{"compound": "TaWHf2C4", "space_group": "C2/m", "method": "DFT (PBEsol)", "unit cell volume [Å³]": 180.6, "number of formula units Z": 2}